Calculated properties

Al5P3As2 (Imm2) / DFT-LDA / volume of the conventional unit cell (20 atoms) 419.3 Å³ / volume per atom 20.97 Å³
LiMgGaH6 (P42nm) / DFT (r2SCAN) / unit cell volume 162.4 Å³ / number of atoms in the cell 18
AlHfSi (P-62m) / PET-OMAD-S (machine-learned potential) / volume of the conventional unit cell 145.6 Å³ / number of formula units Z 3 / volume per atom 16.18 Å³
Hf2As3S (P4mm) / DFT (PBEsol) / unit cell volume 108.0 Å³ / number of formula units Z 1